Computed values

At the DFT-r2SCAN level, C14 Co2Nb shows a net spin moment of 1.27 Bohr magnetons per atom.

According to DFT-r2SCAN, CoYH4 (Cmcm, orthorhombic) has a net spin moment of 0.00 Bohr magnetons per atom.